Simulation summary

According to r2SCAN, calcium tellurate (No. 60) has a total magnetic moment of 0.00 μB/formula unit.